r²SCAN+U+rVV10 predicts that TlFeCl4 (P21/m) has a valence-band separation E_v1 − E_v2 within the VBM spin channel of 0.00 eV.
DFT (LDA) gives cobalt orthosilicate (No. 62) a polycrystalline shear modulus G of 56.2 GPa, a tensile modulus (isotropic) of 152 GPa, an effective isotropic Poisson ratio of 0.349, an elastic stiffness constant C11 of 206 GPa, an elastic stiffness constant C12 of 113 GPa and an elastic stiffness constant C13 of 159 GPa. Experiment gives Co2SiO4 (Pnma) a shear modulus of 62 GPa (olivine, single crystal, 298 K, isotropic average) and a Poisson's ratio of 0.316 (olivine, single crystal, 298 K, Hill average of single-crystal constants, resonance).
rev-vdW-DF2 gives FeSi-type chromium monosilicide a spin moment per Cr atom of 0.00 μ_B.
DFT (r2SCAN) gives La₃Ni₄Sb₄ (No. 71) an interband imaginary permittivity ε″ at 3 eV of 9.8 and an interband imaginary permittivity ε″ at 5 eV of 10.